Computed values

Ta-Cr-Ir compound Ta2CrIr in #123 | HISS | cell volume V (4 atoms): 60.39 Å³
YMn2O4 (yttrium manganese oxide) in #15 | SevenNet-0 (machine-learned potential) (remark: not the ground state) | cell volume V (28 atoms): 376.5 Å³